DFT results

r²SCAN gives tetragonal Ir3NiSi2 in P-4m2 a unscreened plasma energy of free electrons of 7.04 eV, a least unscreened plasma energy over polarisations of 6.58 eV, a lowest plasmon of 22.54 eV, a plasmonic quality −ε1/ε2 at 633 nm of 0.77, a sunlight absorbed by an opaque piece of 28 % and a daylight through a 10 nm film of 33 %.

r²SCAN predicts that cubic PtPdSr2 in Fm-3m has a unscreened plasma energy of free electrons of 2.05 eV, a lowest plasmon of 10.15 eV, a plasmonic quality −ε1/ε2 at 633 nm of 0.48, a sunlight absorbed by an opaque piece of 42 %, a daylight through a 10 nm film of 32 % and a mean interband ε2 from 800 to 2500 nm of 35.

r²SCAN gives orthorhombic Ga3AgSr2 in Fmmm a unscreened plasma energy of free electrons of 3.37 eV, a least unscreened plasma energy over polarisations of 2.19 eV, a lowest plasmon of 11.34 eV, a plasmonic quality −ε1/ε2 at 633 nm of 1.2, a sunlight absorbed by an opaque piece of 39 % and a daylight through a 10 nm film of 52 %.

r²SCAN gives orthorhombic ZnRhZr in Cmcm a unscreened plasma energy of free electrons of 4.80 eV, a least unscreened plasma energy over polarisations of 3.66 eV, a lowest plasmon of 14.35 eV, a plasmonic quality −ε1/ε2 at 633 nm of 0.02, a sunlight absorbed by an opaque piece of 44 % and a daylight through a 10 nm film of 31 %.

r²SCAN gives orthorhombic RhNiCo in Imm2 a unscreened plasma energy of free electrons of 6.09 eV, a least unscreened plasma energy over polarisations of 5.58 eV, a plasmonic quality −ε1/ε2 at 633 nm of 0.51, a sunlight absorbed by an opaque piece of 27 %, a daylight through a 10 nm film of 15 % and a width of hyperbolic range of 0.00 eV.

r²SCAN gives tetragonal AlAgSrGe2 in I-4m2 a unscreened plasma energy of free electrons of 3.60 eV, a lowest plasmon of 13.80 eV, a sunlight absorbed by an opaque piece of 49 %, a daylight through a 10 nm film of 26 %, a width of hyperbolic range of 0.00 eV and a mean interband ε2 from 800 to 2500 nm of 20.

r²SCAN gives hexagonal PdZrP in P-62m a unscreened plasma energy of free electrons of 2.92 eV, a least unscreened plasma energy over polarisations of 2.73 eV, a lowest plasmon of 18.73 eV, a sunlight absorbed by an opaque piece of 51 %, a daylight through a 10 nm film of 28 % and a width of hyperbolic range of 0.00 eV.

r²SCAN predicts that cubic SnTi3 in Pm-3m has a unscreened plasma energy of free electrons of 3.42 eV, a lowest plasmon of 16.82 eV, a plasmonic quality −ε1/ε2 at 633 nm of 0.05, a sunlight absorbed by an opaque piece of 44 %, a daylight through a 10 nm film of 24 % and a mean interband ε2 from 800 to 2500 nm of 35.

r²SCAN gives rhombohedral Sc8CN3 in R-3m a unscreened plasma energy of free electrons of 3.30 eV, a least unscreened plasma energy over polarisations of 1.79 eV, a lowest plasmon of 12.52 eV, an interband onset of 0.33 eV, a sunlight absorbed by an opaque piece of 55 % and a daylight through a 10 nm film of 49 %.

r²SCAN gives orthorhombic Sm3Li4Ge4 in Immm a unscreened plasma energy of free electrons of 2.77 eV, a least unscreened plasma energy over polarisations of 2.21 eV, a lowest plasmon of 14.48 eV, a sunlight absorbed by an opaque piece of 54 %, a daylight through a 10 nm film of 29 % and a width of hyperbolic range of 0.00 eV.

r²SCAN gives hexagonal BeHfB in P-6m2 a unscreened plasma energy of free electrons of 6.02 eV, a least unscreened plasma energy over polarisations of 5.72 eV, a plasmonic quality −ε1/ε2 at 633 nm of 0.51, a sunlight absorbed by an opaque piece of 42 % and a daylight through a 10 nm film of 43 %.

r²SCAN gives orthorhombic Al4Ag in Immm a unscreened plasma energy of free electrons of 9.89 eV, a least unscreened plasma energy over polarisations of 9.03 eV, a lowest plasmon of 15.45 eV, a plasmonic quality −ε1/ε2 at 633 nm of 1.1, a sunlight absorbed by an opaque piece of 15 % and a daylight through a 10 nm film of 11 %.

r²SCAN gives trigonal Sn2CuPd in P-3m1 a unscreened plasma energy of free electrons of 7.38 eV, a least unscreened plasma energy over polarisations of 6.34 eV, a lowest plasmon of 14.51 eV, a plasmonic quality −ε1/ε2 at 633 nm of 0.64, a sunlight absorbed by an opaque piece of 26 % and a daylight through a 10 nm film of 19 %.

r²SCAN predicts that cubic Ru2VTi in Fm-3m has a unscreened plasma energy of free electrons of 3.27 eV, a lowest plasmon of 10.89 eV, a sunlight absorbed by an opaque piece of 39 %, a daylight through a 10 nm film of 7 % and a mean interband ε2 from 800 to 2500 nm of 41.

r²SCAN gives tetragonal Ru2BaSi2 in I4/mmm a unscreened plasma energy of free electrons of 3.05 eV, a least unscreened plasma energy over polarisations of 2.57 eV, a lowest plasmon of 12.66 eV, a sunlight absorbed by an opaque piece of 57 %, a daylight through a 10 nm film of 37 % and a width of hyperbolic range of 0.00 eV.

r²SCAN gives hexagonal Zr3C2As in P63/mmc a unscreened plasma energy of free electrons of 4.09 eV, a least unscreened plasma energy over polarisations of 2.18 eV, a lowest plasmon of 19.57 eV, a sunlight absorbed by an opaque piece of 50 %, a daylight through a 10 nm film of 26 % and a width of hyperbolic range of 0.43 eV.

r²SCAN predicts that Ti6MoPd in I4/mmm has a unscreened plasma energy of free electrons of 2.91 eV, a least unscreened plasma energy over polarisations of 2.24 eV, a lowest plasmon of 9.59 eV, a sunlight absorbed by an opaque piece of 39 %, a daylight through a 10 nm film of 18 % and a width of hyperbolic range of 0.00 eV.

r²SCAN predicts that cubic Ru2Mg3 in P4132 has a unscreened plasma energy of free electrons of 2.11 eV, a lowest plasmon of 13.22 eV, a sunlight absorbed by an opaque piece of 43 %, a daylight through a 10 nm film of 15 % and a mean interband ε2 from 800 to 2500 nm of 35.

r²SCAN gives cubic RhCoZrMg in F-43m a unscreened plasma energy of free electrons of 3.94 eV, a lowest plasmon of 14.02 eV, a sunlight absorbed by an opaque piece of 46 %, a daylight through a 10 nm film of 25 % and a mean interband ε2 from 800 to 2500 nm of 25.

r²SCAN predicts that ZrTi3 in Pmm2 has a unscreened plasma energy of free electrons of 3.61 eV, a least unscreened plasma energy over polarisations of 3.55 eV, a lowest plasmon of 9.38 eV, a plasmonic quality −ε1/ε2 at 633 nm of 0.03, a sunlight absorbed by an opaque piece of 38 % and a daylight through a 10 nm film of 16 %.

r²SCAN predicts that WPd9Cu2 in P4/mmm has a unscreened plasma energy of free electrons of 3.55 eV, a least unscreened plasma energy over polarisations of 3.35 eV, a lowest plasmon of 8.32 eV, a plasmonic quality −ε1/ε2 at 633 nm of 0.39, a sunlight absorbed by an opaque piece of 33 % and a daylight through a 10 nm film of 18 %.

r²SCAN gives rhombohedral Al3IrZr2 in R-3m a unscreened plasma energy of free electrons of 3.90 eV, a least unscreened plasma energy over polarisations of 3.60 eV, a lowest plasmon of 18.04 eV, a plasmonic quality −ε1/ε2 at 633 nm of 0.20, a sunlight absorbed by an opaque piece of 41 % and a daylight through a 10 nm film of 24 %.

r²SCAN predicts that orthorhombic Pt2CaGe in Cmcm has a unscreened plasma energy of free electrons of 4.55 eV, a least unscreened plasma energy over polarisations of 2.71 eV, a lowest plasmon of 13.40 eV, a plasmonic quality −ε1/ε2 at 633 nm of 0.15, a sunlight absorbed by an opaque piece of 43 % and a daylight through a 10 nm film of 27 %.

r²SCAN predicts that TaNbMo3 in C2/m has a unscreened plasma energy of free electrons of 6.66 eV, a least unscreened plasma energy over polarisations of 6.18 eV, a lowest plasmon of 10.99 eV, a plasmonic quality −ε1/ε2 at 633 nm of 0.14, a sunlight absorbed by an opaque piece of 32 % and a daylight through a 10 nm film of 15 %.

r²SCAN gives YAl2Si2 in P-3m1 a unscreened plasma energy of free electrons of 4.71 eV, a least unscreened plasma energy over polarisations of 1.65 eV, a lowest plasmon of 15.50 eV, a sunlight absorbed by an opaque piece of 48 %, a daylight through a 10 nm film of 27 % and a width of hyperbolic range of 0.62 eV.

r²SCAN gives monoclinic IrBa3C4 in C2/m a unscreened plasma energy of free electrons of 2.44 eV, a least unscreened plasma energy over polarisations of 1.95 eV, a lowest plasmon of 0.95 eV, a width of clear window above plasmon of 0.09 eV and a sunlight absorbed by an opaque piece of 67 %.

r²SCAN predicts that orthorhombic GaIr2Mg2 in Immm has a unscreened plasma energy of free electrons of 4.42 eV, a least unscreened plasma energy over polarisations of 3.15 eV, a lowest plasmon of 17.92 eV, a plasmonic quality −ε1/ε2 at 633 nm of 0.21, a sunlight absorbed by an opaque piece of 44 % and a daylight through a 10 nm film of 28 %.

r²SCAN predicts that tetragonal Hf4N5 in I4/m has a unscreened plasma energy of free electrons of 3.74 eV, a least unscreened plasma energy over polarisations of 3.58 eV, a lowest plasmon of 1.58 eV, a width of clear window above plasmon of 0.76 eV, a sunlight absorbed by an opaque piece of 62 % and a daylight through a 10 nm film of 78 %.

r²SCAN gives tetragonal Cd2Cu9Ca in P4/mbm a unscreened plasma energy of free electrons of 5.67 eV, a least unscreened plasma energy over polarisations of 5.14 eV, a plasmonic quality −ε1/ε2 at 633 nm of 1.6, a sunlight absorbed by an opaque piece of 22 %, a daylight through a 10 nm film of 37 % and a mean interband ε2 from 800 to 2500 nm of 47.

r²SCAN gives monoclinic GaZnPd6Ba2 in C2/m a unscreened plasma energy of free electrons of 3.66 eV, a least unscreened plasma energy over polarisations of 3.24 eV, a sunlight absorbed by an opaque piece of 50 %, a daylight through a 10 nm film of 23 %, a width of hyperbolic range of 0.00 eV and a mean interband ε2 from 800 to 2500 nm of 15.

r²SCAN predicts that trigonal V2AlBaO8 in P-3m1 has a unscreened plasma energy of free electrons of 1.09 eV, a least unscreened plasma energy over polarisations of 0.62 eV, a lowest plasmon of 1.02 eV, a width of clear window above plasmon of 3.02 eV, a sunlight absorbed by an opaque piece of 85 % and a daylight through a 10 nm film of 96 %.

r²SCAN gives monoclinic Sn2Au3Pd2 in C2/m a unscreened plasma energy of free electrons of 5.38 eV, a least unscreened plasma energy over polarisations of 5.13 eV, a lowest plasmon of 12.38 eV, a plasmonic quality −ε1/ε2 at 633 nm of 0.80, a sunlight absorbed by an opaque piece of 31 % and a daylight through a 10 nm film of 29 %.